crystal, space group, theory, result
Ga4AlSb5, I-4, PET-MAD-S 1.6 (machine-learned potential), cell volume V (20 atoms) 580.8 Å³
AsGaInSb, Pmm2, DFT-LDA, cell volume V 110.9 Å³; number of formula units Z 1
C15 Au2Na, -, SevenNet-0 (machine-learned potential), cell volume V (24 atoms) 503.9 Å³; volume per atom 21.00 Å³
ordered Ge0.1Si0.9, I-4, SevenNet-0 (machine-learned potential), cell volume V (20 atoms) 413.7 Å³
LiYS2 (lithium yttrium sulfide), R-3m, r2SCAN+rVV10, "cell volume V (hexagonal axes, 12 atoms) 241.3 Å³"
Ru2Si (ruthenium silicide), Pnma, GGA-PBEsol, cell volume V 154.3 Å³; number of atoms in the cell 12
Ca2O3S3Ti2, Fmm2, r²SCAN, cell volume V (40 atoms) 640.9 Å³
tantalum dioxyfluoride, P6/mmm, r²SCAN, cell volume V (Z = 6) 372.2 Å³; volume per atom 15.51 Å³
Li-Ba-Bi compound LiBaBi, P4/nmm, vdW-DF3-opt1, cell volume V 189.1 Å³; number of atoms in the cell 6; volume per atom 31.51 Å³
Fe-Mn-Al compound FeMn3Al2, P4/mmm, HSE, cell volume V 90.45 Å³; number of formula units Z 1; volume per atom 15.08 Å³
ordered LiGa0.5Al0.5SeS, C2, GGA-PBEsol, cell volume V (16 atoms) 334.8 Å³
ordered PdTe0.5Se0.5, P-6m2, PET-MAD-S 1.6 (machine-learned potential), cell volume V 293.1 Å³; number of atoms in the cell 12
Co-Ni-Pt compound Co2Ni3Pt9, P2/m, r²SCAN, cell volume V 195.6 Å³; number of formula units Z 1
Ta8V3Mo, I4mm, HISS, cell volume V (Z = 2) 400.8 Å³
TiAl3-type Ga3Nb, -, GGA-PBEsol, cell volume V 123.4 Å³; number of atoms in the cell 8; volume per atom 15.43 Å³
Zn-Al compound Zn4Al, R-3m, r²SCAN, cell volume V (hexagonal axes) 220.5 Å³; number of formula units Z 3